DFT results

crystal & space group & functional & result \\
\hline
NiPdSi$_2$ & Pmc2$_1$, No. 26 & r2SCAN & modulus of rigidity 77.0 GPa; elastic modulus 201 GPa; Poisson's ratio (μ) 0.31; D$_{calc}$ 6.90 g/cm^3; bulk modulus −V(∂P/∂V) 172 GPa; universal anisotropy index A^U 1.5 \\
In$_5$Se$_6$ & C2/m, No. 12 & r2SCAN+rVV10 & elastic tensor component C$_{44}$ 29.9 GPa; elastic tensor component C$_{55}$ 28.1 GPa; elastic tensor component C$_{66}$ 27.7 GPa; elastic tensor component C$_{15}$ -5.4 GPa; elastic tensor component C$_{25}$ 5.4 GPa; elastic tensor component C$_{35}$ 1.6 GPa \\
Cs$_3$VO(CO$_3$)(O$_2$)$_2$ & Cm, No. 8 & r2SCAN & electronic part of the relative permittivity (ε$_{el}$) 2.66; vibrational part of the static dielectric constant 4.39; optical index n 1.63; birefringence 0.011; below-gap reflectance 0.057; electronic dipole polarizability 21.0 Å³ per formula unit \\
Ga2MoO6 & P42/mnm & r2SCAN & occupation n_4s per Ga atom 0.5; VBM-referenced center of mass of the occupied Ga 4s partial DOS -6.36 eV; occupation n_4p per Ga atom 0.7; VBM-referenced center of mass of the occupied Ga 4p partial DOS -4.32 eV; occupation n_4d per Mo atom 3.2; VBM-referenced center of mass of the occupied Mo 4d partial DOS -4.70 eV \\